Computed values

Q: What does r2SCAN give for Ta6GeBi (I4/mmm)?
A: The magnetic moment per formula unit is 0.00 μB.

Q: What does r2SCAN give for IrSiAs (Pmn21)?
A: The magnetic moment per formula unit is 0.00 μB.